Formula; Symmetry; Method; Result
Sr2SbI; No. 166; r2SCAN+rVV10; cell volume V (hexagonal axes, Z = 3) 471.5 Å³
CaCuI3; C2/m; r2SCAN+rVV10; "cell volume V 695.2 Å³; number of formula units Z 4"